Computed values

| Formula | Space group | Functional | Remark | Net moment [μB per formula unit] |
|---|---|---|---|---|
| NaZn2InS4 | P-3m1 | r²SCAN | - | 0.00 |
| Fe2CoNiB4 | Pm | GGA-PBEsol | another spin order may be lower | 1.14 |
| Zr2CoGa8 | P4/mmm | GGA-PBE | - | 0.00 |
| CsGaSe3 | P21/c | r²SCAN | - | 0.00 |
| half-Heusler LiBeN | - | r²SCAN | - | 0.00 |
| HgIn2Te4 | I-42m | r²SCAN | - | 0.00 |
| Cs2CdPb | Cmcm | HSE06+D3 | - | 0.00 |
| 3C-BaRuO3 | - | GGA-PBEsol | doubtful | 1.12 |
| Rh2MnSi | Fm-3m | r²SCAN | - | 5.0 |
| Ti3Ir2CoAl3 | P-62m | optB88-vdW | - | 0.35 |
| KMn15S15Cl | Cm | r²SCAN | - | 5.00 |
| stranskiite (CuZn2As2O8) | - | HSE | other calculations of this phase find no net moment | 1.00 |
| Zr5MnPb3 | P63/mcm | r²SCAN | - | 0.00 |
| YCo2As2 | I4/mmm | WC | - | 1.42 |
| NaSrAs | P-62m | r²SCAN | - | 0.00 |
| CsMnF4 | P4/mbm | r2SCAN+U+rVV10 | - | 0.00 |
| Ba4Cu | Cmce | r²SCAN | - | 0.59 |
| MnCo2Al8 | Cmmm | r²SCAN | - | 2.96 |
| Tl2NpSnS4 | P2/m | r2SCAN+rVV10 | - | 0.00 |
| Ta2FeZn3 | R-3m | vdW-DF-cx | not the ground state | 0.00 |
| MnAgGa2Te4 | I-42m | GGA-PBEsol | another spin order may be lower | 4.15 |
| Fe5PtNi2 | I4/mmm | r²SCAN | - | 16.47 |
| TlAl3P2Se2 | I-4m2 | rev-vdW-DF2 | - | 0.00 |
| Tl5InTe4 | P4/nbm | r2SCAN+rVV10 | - | 0.00 |
| CeMg4N4 | I4/m | GGA-PBE | - | 0.00 |
| ScGa | Cmcm | revTPSS | - | 0.00 |
| Mg7B | C2/m | r²SCAN | - | 0.00 |
| La2CeSi2 | P4/mbm | r²SCAN | - | 0.00 |
| Li12ReMoN8 | P-4m2 | GGA-PBEsol | another spin order may be lower | 1.00 |
| NaCo2Si3 | Cmcm | r2SCAN+rVV10 | - | 0.00 |
| Rb2PaTaSe6 | P63/mmc | r2SCAN+rVV10 | - | 0.00 |
| MgNb7V7AsO32 | P1 | r2SCAN+U | - | 0.00 |